Calculations on NbBiBaO₆ (P3̄1c) with r2SCAN yield a m_h* (ab plane) of 12 m_e and a c-axis hole effective mass of 7.0 m_e.
With r²SCAN+rVV10, we obtain for CdMg₂Ag₂Se₄ (R3̄m) a volume per atom of 21.1 A^3/atom.
With r2SCAN, we obtain for the (010) face of double perovskite RuYSr₂O₆ (O-terminated, with O and Sr beneath) an occupied surface-state energy relative to the VBM of 0.24 eV and a mean in-plane tensile surface stress of 0.4 N/m.
Calculations on CrBa₂O₃F (P4/nmm) with r²SCAN+U and HSE06 yield a highest LO frequency of the IR-active modes of 643 cm⁻¹.